DFT results

When Pt3Co3Fe2 in R-3m is calculated with PBEsol (remark: another spin order may be lower), the total magnetic moment is 12.09 μB per formula unit.